DFT (r2SCAN) predicts that HLi2NaPd4 (I4mm) has a magnetic moment per formula unit of 0.00 μB.
DFT-PBEsol predicts that AuCa4In3 (Im-3m) has a magnetic moment per formula unit of 0.00 μB.
DFT (r2SCAN) predicts that Cu63Ta (Fm-3m) has a magnetic moment per formula unit of 0.00 μB.
hybrid DFT (HSE06) gives Magnéli phase tetravanadium heptoxide a magnetic moment per formula unit of 6.00 μB.
DFT (r2SCAN) gives AsKNi (Pnma) a magnetic moment per formula unit of 0.44 μB.
DFT (r2SCAN) predicts that Cd2InLiSb4 (Pc) has a magnetic moment per formula unit of 0.00 μB.
PBEsol+SOC predicts that MgMn2SSe2 (Imm2) (remark: not the ground state) has a magnetic moment per formula unit of 10.00 μB.
DFT (r2SCAN) gives HK5La4O8 (P-1) a magnetic moment per formula unit of 0.00 μB.
DFT-PBE predicts that HfLaNbO6 (C2) has a magnetic moment per formula unit of 0.00 μB.
DFT-PBEsol predicts that Ca3FeN3 (Cmcm) (remark: other calculations of this phase find no net moment) has a magnetic moment per formula unit of 2.23 μB.
hybrid DFT (HSE06) gives CaEuFe4Si4 (Cmmm) (remark: another spin order may be lower) a magnetic moment per formula unit of 18.18 μB.
DFT (r2SCAN) predicts that CaIr2O5 (C2/m) has a magnetic moment per formula unit of 0.00 μB.
r²SCAN+rVV10 predicts that CuMo2PtS6 (C2) has a magnetic moment per formula unit of 0.00 μB.
r²SCAN+U predicts that Na2NpPuCl8 (P2/m) has a magnetic moment per formula unit of 1.00 μB.
DFT (r2SCAN) gives Sc2CuH (I-4m2) a magnetic moment per formula unit of 0.4 μB.
r²SCAN+rVV10 predicts that ClK2LuTe2 (P6_3/mmc) has a magnetic moment per formula unit of 0.00 μB.